When orthorhombic FeAl₆ (100)/orthorhombic YF₃ (010) is calculated with r2SCAN+rVV10 (remark: this method failed a lab check: work of separation), the ideal work of separation is 0.48 J/m².

We ran rVV10 on Ge2S3 [C2/m] (remark: doubtful: it relaxed to a cell whose proportions differ from the given one's by over 8%) and found that its calculated band gap is 0.00 eV.

When rhombohedral YNaSTe [R3m] (keeping the YInSTe lattice) is calculated with M06, the calculated band gap is 2.91 eV.

We ran r²SCAN on orthorhombic YPd₆Au₆ [Immm] and found that its CIE L* is 80, its redness (a*) is 0.00, its CIELAB yellow-blue coordinate b* is 6 and its C*ab is 7.

When tetragonal Zn₂BiSb₃ [P4₁] is calculated with r²SCAN, the average volume per atom is 32.2 Å³/atom.

When orthorhombic La₂Pd [Pnma] is calculated with r²SCAN, the interband imaginary permittivity ε″ at 0.5 eV is 79, the interband imaginary permittivity ε″ at 0.75 eV is 46, the interband imaginary permittivity ε″ at 1 eV is 30, the interband imaginary permittivity ε″ at 1.25 eV is 33, the interband imaginary permittivity ε″ at 1.5 eV is 31 and the interband imaginary permittivity ε″ at 2 eV is 17.

We ran HSE on TaNbN2 [P-3m1] and found that its calculated band gap is 0.00 eV.

We ran r²SCAN on orthorhombic NaBaFe₄As₄ [Cmmm] and found that its average Bader volume per Na atom is 10.8 Å^3, its average Bader volume per Ba atom is 26.6 Å^3, its average Bader volume per Fe atom is 13.2 Å^3 and its average Bader volume per As atom is 29.1 Å^3.

When an indium vacancy in tetragonal In₂MoO₆ [P4₂/mnm] (in the growth regime where the defect forms most readily) is calculated with r2SCAN with HSE06 band edges, the formation energy in the +2 charge state with the Fermi level at the valence band maximum is 1.65 eV, the formation energy in the 0 charge state with the Fermi level at the valence band maximum is 3.83 eV and the formation energy in the -3 charge state with the Fermi level at the valence band maximum is 7.58 eV.

When Al2Sn(BO3)2F2 [I41/amd] is calculated with r²SCAN, the relative change in cell parameter a (%) for a relative volume change of 1% is 0.17 and the linear strain along c (%) per 1% increase in volume is 0.66.

When monoclinic TlMnF₄ [C2/c] is calculated with r2SCAN+U, the net magnetic moment μ is 0.67 μB/atom.

We ran r²SCAN on hexagonal In₅Sb [P6̄2m] and found that its 400–700 nm absorption cross section per volume of a sphere in water in the small-particle limit is 4.7 μm²/μm³ and its 700–1350 nm absorption cross section per volume of a sphere in water in the small-particle limit is 1.2 μm²/μm³.